First-principles data

PBEsol run on Pb2Si (I-4m2) finished: bulk modulus = 39 GPa
HSE06 run on Pd3Al (I4/mcm) finished: bulk modulus = 167 GPa